Cs2W3O9(TeO3) (space group P63) was studied in LAK, where its cell volume equals 594.4 Å³, its number of formula units Z equals 2 and its volume per atom equals 16.51 Å³.
Within r²SCAN, HoNi4Al (space group Cmmm) is found to have a cell volume (Z = 2) of 163.9 Å³.
Within r²SCAN, GdYB4C4 (space group I422) is found to have a cell volume of 207.2 Å³ and a number of atoms in the cell of 20.
Within HSE06, Pt5AlSi (space group P4/mmm) is found to have a cell volume (7 atoms) of 104.7 Å³ and a volume per atom of 14.96 Å³.
Mg2Cd2S2TeSe (space group P4/mmm) was studied in PBEsol, where its cell volume equals 172.6 Å³ and its number of formula units Z equals 1.
Within r2SCAN+rVV10, kyawthuite (BiSbO4) (space group C2/c) is found to have a cell volume of 309.1 Å³ and a number of atoms in the cell of 24.
SrNbP2O8 (space group C2/m) was studied in r²SCAN, where its cell volume (Z = 2) equals 326.8 Å³ and its volume per atom equals 13.62 Å³.
Within PET-MAD-S 1.6 (machine-learned potential), matlockite-type SrFCl is found to have a cell volume (6 atoms) of 119.1 Å³.